Computed values

According to r2SCAN, Ca2CuFeO3S (P4/nmm) has a bandgap pressure coefficient α$_P$ of 45.8 meV/GPa, a theoretical slope of E$_g$ versus the natural logarithm of volume of -4.95 eV, a theoretical dE_g^dir/d ln V of -4.95 eV, a logarithmic volume derivative of the magnetic moment of 0.19 and an inverse volume compressibility of 108 GPa.
According to AM05, AlMoPt$_2$ (P4/mmm, #123) has an E$_{form}$ of -0.60 eV atom⁻¹.
According to LDA, GeRh$_2$SiSr$_2$ (P4mm, #99) (-3% (001) biaxial strain) has a DOS near E$_F$ (about ±0.2 eV) of 0.514 states/eV per atom.
According to r2SCAN, Au$_6$Pd$_2$Ta (C2/m, #12) (remark: metallic, and in good metals electrons carry most of the heat) has a bulk modulus divided by modulus of rigidity of 4.61, a longitudinal sound velocity of 3.53 km/s, a shear-wave speed c$_s$ of 1.45 km/s, an average acoustic velocity of 1.64 km/s, a T$_{Debye}$ of 190 K and a minimum lattice thermal conductivity of 0.54 W/(m K).
At the r²SCAN with spin–orbit coupling level, PtSbSi (Pbca, #61) (remark: The undoped crystal's own electrons and holes change the coefficient by 10 μV/K or more up to 10¹⁸ per cm³ at 300 K, up to 10¹⁹ at 600 K and up to 10²⁰ at 900 K, and the second set's often at heavier doping and lower temperature too. Those values hang on the gap, and on giving electrons and holes the same relaxation time. HSE06 gives these bands a gap of 0.40 eV) shows an undoped a-axis Seebeck coefficient at 300 K of 81 μV K⁻¹, an undoped a-axis Seebeck coefficient at 600 K of 94 μV K⁻¹, an undoped a-axis Seebeck coefficient at 900 K of 80 μV K⁻¹, a thermopower S (undoped, b direction, 300 K) of 291 μV K⁻¹, a thermopower S (undoped, b direction, 600 K) of 162 μV K⁻¹ and a thermopower S (undoped, b direction, 900 K) of 98 μV K⁻¹.
At the r²SCAN+U level, H$_6$LiMn$_3$O$_{24}$Se$_8$ (R$\bar{3}$, #148) (remark: without LO-TO splitting) shows a top zone-centre optical mode of 3051 cm-1.
At the r2SCAN level, Ag2ZrSn (P4/mmm) shows an imaginary part of the interband dielectric function at 0.5 eV of 50, an imaginary part of the interband dielectric function at 0.75 eV of 28, an imaginary part of the interband dielectric function at 1 eV of 21, an imaginary part of the interband dielectric function at 1.25 eV of 16, an imaginary part of the interband dielectric function at 1.5 eV of 13 and an imaginary part of the interband dielectric function at 2 eV of 14.
At the r²SCAN+rVV10 level, Pnma Co2Si(100) on P41212 SiO2(001) shows a shortest nearest-neighbor distance across the interface of 1.72 Å and a dipole potential step across the interface of -3.46 eV.
At the r2SCAN level, CdGaNd (P$\bar{6}$2m, #189) shows a mean atomic volume of 23.6 Å^3/atom.
According to PBEsol, Ti substituting for Ta (site 3 of 3) in Ta3NbMo4 (P4/mmm) (1 in 12) has a DOS near E$_F$ (about ±0.4 eV) of 0.749 states/eV per atom.
At the r2SCAN level, Nd$_3$O$_{12}$Sb$_5$ (I$\bar{4}$3m, #217) (remark: 4f levels left out) shows an E above hull of 0.0 meV/atom, a density ρ of 6.08 g/cm^3 and a formation energy per atom including spin-orbit coupling of -2.335 eV atom⁻¹.
According to r²SCAN+U, nickel(II) metavanadate (C2/m, #12) has an elastic constant C$_{44}$ of 59.9 GPa, an elastic constant C$_{55}$ of 56.4 GPa, an elastic constant C$_{66}$ of 56.9 GPa, an elastic constant C$_{15}$ of -14.4 GPa, an elastic constant C$_{25}$ of -47.4 GPa and an elastic constant C$_{35}$ of -50.0 GPa.
According to r2SCAN, epsilon-Ag$_3$Sn (Pmmn, #59) has a reflectivity at 450 nm of 69 %, a reflectivity at 550 nm of 66 %, a reflectivity at 633 nm of 62 % and a reflectivity at 650 nm of 61 %.
According to PBEsol with spin–orbit coupling, Hf4Al3 (P6/mmm) has an ω$_p$ of 3.5 eV, an rms Fermi velocity √⟨v_F²⟩ of 0.48 ×10⁶ m/s, a D(E$_F$) including both spins of 0.38 per eV per atom, a λ$_{ep}$ of 0.23, a transport electron-phonon coupling constant of 0.25 and a phonon energy at which the cumulative transport electron-phonon coupling reaches half its total of 14 meV.
At the r2SCAN level, FeIr$_4$ (I4/m, #87) shows a logarithmic volume derivative of the magnetic moment of 0.80 and an inverse volume compressibility of 318 GPa.
According to r²SCAN+U, CrO$_6$TeTm (P$\bar{3}$1c, #163) has a bulk modulus divided by modulus of rigidity of 1.95, a longitudinal sound velocity of 6.47 km/s, a shear-wave speed c$_s$ of 3.57 km/s, an average acoustic velocity of 3.98 km/s, a T$_{Debye}$ of 519 K and a minimum lattice thermal conductivity of 1.5 W/(m K).